Computed values

With r2SCAN, we obtain for ordered GaP0.5As0.5 (P3m1) a volume of the unit cell of 257.6 Å³ and a number of atoms in the cell of 12. Calculations on Al3AsSb2 (P3m1) with optB86b-vdW yield a volume of the unit cell (Z = 1) of 165.4 Å³. With PBE, we obtain for CrCoO4 (Cmcm) a volume of the unit cell of 286.8 Å³ and a number of atoms in the cell of 24. With r2SCAN, we obtain for Rh3TeS (R3) a volume of the unit cell (hexagonal axes) of 264.8 Å³, a number of atoms in the cell of 15 and a volume per atom of 17.65 Å³. With PBEsol, we obtain for MgSr2H6 (P-3m1) a volume of the unit cell of 105.2 Å³ and a number of formula units Z of 1. Calculations on Ga4InP3Sb2 (R3m) with r²SCAN+D3(BJ)-ATM yield a volume of the unit cell (hexagonal axes) of 732.3 Å³, a number of formula units Z of 3 and a volume per atom of 24.41 Å³. Calculations on TmFe2Ge2 (I4/mmm) with PBE yield a volume of the unit cell of 162.4 Å³ and a number of formula units Z of 2. With optPBE-vdW, we obtain for Sc2Y4C3 (C2/m) a volume of the unit cell of 383.6 Å³ and a number of formula units Z of 2. Calculations on AgPd2Cd (Fm-3m) with rSCAN yield a volume of the unit cell of 263.7 Å³, a number of atoms in the cell of 16 and a volume per atom of 16.48 Å³. Calculations on RuRh3Sr8O16 (I-4) with r2SCAN yield a volume of the unit cell of 767.8 Å³ and a number of formula units Z of 2. With rVV10, we obtain for VNbS4 (C2/m) a volume of the unit cell (24 atoms) of 453.1 Å³. Calculations on Y2Ba2O5 (C2/m) with PBEsol yield a volume of the unit cell of 305.0 Å³ and a number of atoms in the cell of 18. With r2SCAN, we obtain for Ni3YAs2 (P-3m1) a volume of the unit cell (6 atoms) of 88.98 Å³ and a volume per atom of 14.83 Å³. Calculations on Co2NaS2 (I4/mmm) with r2SCAN yield a volume of the unit cell (10 atoms) of 168.6 Å³. With r2SCAN, we obtain for CrRb2Te2 (Ibam) a volume of the unit cell of 800.2 Å³, a number of atoms in the cell of 20 and a volume per atom of 40.01 Å³. With GFN1-xTB (tight binding), we obtain for Ge3Si7 (Imm2) a volume of the unit cell of 452.2 Å³ and a number of atoms in the cell of 20.